First-principles data

Formula; Symmetry; Functional; Result
HfPdNi; I4mm; r2SCAN meta-GGA; cell volume V (Z = 2) 92.03 Å³
CeTl2SbS4; Imma; r2SCAN+rVV10; unit cell volume (Z = 4) 850.6 Å³
NiCoV6; Pm-3; MACE-MPA-0 (machine-learned potential); "cell volume V 99.87 Å³; number of formula units Z 1; volume per atom 12.48 Å³"
Ni3Nb; Pmmn; r2SCAN meta-GGA; unit cell volume (8 atoms) 96.30 Å³
La9Ni2Sn3; P-3m1; SG4; "volume of the unit cell 409.8 Å³; number of formula units Z 1; volume per atom 29.27 Å³"
2H-barium nickelate; P6_3/mmc; r2SCAN meta-GGA; "volume of the unit cell 132.1 Å³; number of atoms in the cell 10; volume per atom 13.21 Å³"
C14H18Cl2N6O6; P-1; r2SCAN+rVV10; unit cell volume (Z = 1) 440.2 Å³
Bi2IrRhZr2; P-4m2; r2SCAN+rVV10; conventional cell volume (Z = 1) 131.3 Å³
ZnCd2CaTe4; R3m; PET-OMat-S+D3(BJ) (machine-learned potential); volume of the unit cell (hexagonal axes, Z = 3) 834.5 Å³
WNbTe4; Cm; PBE+D3(BJ); "unit cell volume 293.8 Å³; number of atoms in the cell 12"
Zn2CdO3; I4/mmm; DFT (PBEsol); "unit-cell volume 132.1 Å³; number of atoms in the cell 12"
In3PSb2; I-4m2; DFT (PBEsol); "unit-cell volume (12 atoms) 376.1 Å³; volume per atom 31.34 Å³"
Ga3InP4; P3m1; rev-vdW-DF2; "volume of the unit cell (8 atoms) 174.9 Å³; volume per atom 21.86 Å³"
HfCrLiS4; Imma; r2SCAN meta-GGA; unit cell volume (28 atoms) 547.7 Å³
RhCu2Al; I4/mmm; r2SCAN meta-GGA; "conventional cell volume (Z = 2) 101.0 Å³; volume per atom 12.63 Å³"
alpha-LiFeO2-type lithium indium oxide; -; MACE-MPA-0 (machine-learned potential); "cell volume V 181.6 Å³; number of atoms in the cell 16"
Al3NiMg2; P6_3/mmc; r2SCAN meta-GGA; "conventional cell volume 193.9 Å³; number of atoms in the cell 12"
Nb2WC2Si; P6_3/mmc; r2SCAN meta-GGA; unit cell volume (Z = 2) 152.0 Å³
Te; I4/mmm; r2SCAN+rVV10; unit cell volume (4 atoms) 124.7 Å³
Li3SbO4; Pmn21; MACE-MPA-0 (machine-learned potential); "unit-cell volume 193.0 Å³; number of atoms in the cell 16"
Sc3In2P4N; Cm; r2SCAN+D3(BJ); "volume of the unit cell 369.2 Å³; number of atoms in the cell 20"
NbTiN2; R-3m; r2SCAN meta-GGA; "volume of the unit cell (hexagonal axes) 121.2 Å³; number of atoms in the cell 12"
NiCrP; P-62m; rMS-RPBEl; "unit cell volume 106.7 Å³; number of atoms in the cell 9; volume per atom 11.86 Å³"
Zn2Cd4SeS3Te2; C2; DFT (PBEsol); "cell volume V 625.4 Å³; number of atoms in the cell 24"